Calculated properties

| Crystal | Symmetry | Functional | Result |
|---|---|---|---|
| HgCd4Se2Te3 | R3m | DFT-HSE06 | unit-cell volume (hexagonal axes, 30 atoms) 982.6 Å³ |
| Rb2KRhCl6 | P-3m1 | rev-vdW-DF2 | unit cell volume 319.4 Å³; number of atoms in the cell 10; volume per atom 31.94 Å³ |
| Ti₂CoN | Cmcm | DFT-r2SCAN | unit cell volume 182.2 Å³; number of formula units Z 4; volume per atom 11.39 Å³ |
| In6BP2Sb5 | R3m | PET-MAD-S 1.6 (machine-learned potential) | volume of the unit cell (hexagonal axes) 1273 Å³; number of atoms in the cell 42 |
| Ni₄Au₂Cu₂Ag | Cm | DFT-PBEsol | unit cell volume (Z = 2) 229.7 Å³ |
| AlGa₂N₃ | P3m1 | DFT (LDA) | cell volume V (Z = 1) 65.25 Å³ |
| AuCu3-type YIn₃ | - | DFT (LDA) | unit cell volume 91.10 Å³; number of atoms in the cell 4; volume per atom 22.78 Å³ |
| In₂Ti₂O₇ | C2/m | DFT-r2SCAN | volume of the unit cell (Z = 2) 302.8 Å³ |